Crystal; Symmetry; System; Method; Result
BaSr2PbSb2O; I4mm; -; HSE06; highest Gamma-point phonon wavenumber of the calculated cell 269.0 cm^-1
MgHfO3; Cmcm; -; PBEsol; highest Gamma-point phonon wavenumber of the calculated cell 689.3 cm^-1
K2Au4AsP; I-4; periodic 1/1 multilayer; PET-OMat-S (machine-learned potential); highest Gamma-point phonon wavenumber of the calculated cell 429.9 cm^-1
Tl2ICl; Pm; -; LDA; highest Gamma-point phonon wavenumber of the calculated cell 119.0 cm^-1
SiSe2; P-3m1; -; LDA; highest Gamma-point phonon wavenumber of the calculated cell 467.4 cm^-1
Rb2P3N3; Fmmm; -; PET-OMAD-S (machine-learned potential); highest Gamma-point phonon wavenumber of the calculated cell 1373 cm^-1
LiClF4; I-4; -; r2SCAN+D3(BJ)-ATM; highest Gamma-point phonon wavenumber of the calculated cell 607.3 cm^-1
SrCaPb2TeSe2S; Pm; -; HSE06; "highest Gamma-point phonon wavenumber of the calculated cell 201.0 cm^-1; formation energy referenced to the Pm phases of SrCaPb2TeS3 and SrCaPb2TeSe3 -11.99 meV/atom"
Ti3GaN; Pm-3m; -; PET-OMAD-S (machine-learned potential); highest Gamma-point phonon wavenumber of the calculated cell 676.6 cm^-1
KNa5H4F2; Cm; -; r2SCAN; "highest Gamma-point phonon wavenumber of the calculated cell 958.9 cm^-1; formation energy referenced to the P-3m1 phases of K3H2F and Na3H2F 25.52 meV/atom"